Simulation summary

Compound & Space group & Functional & Remark & Result \\
\hline
ZrHfTi2O8 & C222, No. 21 & MACE-MPA-0 (machine-learned potential) & - & volume of the conventional unit cell 317.1 Å³; number of atoms in the cell 24 \\
double perovskite barium nickel tungstate & - & PBEsol+U & - & volume of the conventional unit cell 519.9 Å³; number of atoms in the cell 40 \\
CaMgFe4O6 & C2/m, No. 12 & HSE06 & - & volume of the conventional unit cell (24 atoms) 253.7 Å³; volume per atom 10.57 Å³ \\
ThNiCuGe2 & I-4m2, No. 119 & r²SCAN & - & volume of the conventional unit cell 171.0 Å³; number of formula units Z 2; volume per atom 17.10 Å³ \\
lithium cyanamide & I4/mmm, No. 139 & r²SCAN & - & volume of the conventional unit cell (10 atoms) 116.9 Å³; volume per atom 11.69 Å³ \\
MnNi2Cu & Cmmm, No. 65 & PET-OMat-S (machine-learned potential) & doubtful: it relaxed to a cell whose proportions differ from the given one's by over 8% & volume of the conventional unit cell (8 atoms) 92.97 Å³ \\
Ba2GdInSe5 & Cmc2_1, No. 36 & r²SCAN+D4 & - & volume of the conventional unit cell 1087 Å³; number of formula units Z 4; volume per atom 30.20 Å³ \\
Nb3CN2 & Cm, No. 8 & PBEsol & - & volume of the conventional unit cell (Z = 2) 130.1 Å³ \\
wurtzite zinc telluride & P6_3mc, No. 186 & Stillinger-Weber (force field) & - & volume of the conventional unit cell (Z = 2) 113.5 Å³; volume per atom 28.39 Å³ \\
Cd5ZnTe6 & R3 & PET-MAD-S 1.6+D3(BJ) (machine-learned potential) & - & volume of the conventional unit cell (hexagonal axes) 1200 Å³; number of atoms in the cell 36; volume per atom 33.32 Å³ \\
Bi3Te4 & Cmmm & r²SCAN+rVV10 & - & volume of the conventional unit cell (Z = 2) 499.5 Å³ \\
SrCaPI & Pmm2, No. 25 & PBEsol & - & volume of the conventional unit cell 165.1 Å³; number of atoms in the cell 4 \\
VAg3 & Pm-3m, No. 221 & HSE06 & - & volume of the conventional unit cell 71.16 Å³; number of atoms in the cell 4; volume per atom 17.79 Å³ \\
TaZnAl4 & Pmmm, No. 47 & r²SCAN & - & volume of the conventional unit cell 95.04 Å³; number of formula units Z 1 \\
Zn2SnSiSbAs3 & P1 & BEEF-vdW & - & volume of the conventional unit cell (8 atoms) 209.5 Å³ \\
Pb4Zn2Se5Te & P-3m1 & BEEF-vdW & - & volume of the conventional unit cell 334.9 Å³; number of atoms in the cell 12 \\